DFT results

Rb2NaRhCl6 in P-3m1, #164, (10-10)-oriented surface, 12.0 Å thick / HSEsol / E_vac − E_CBM: 2.93 eV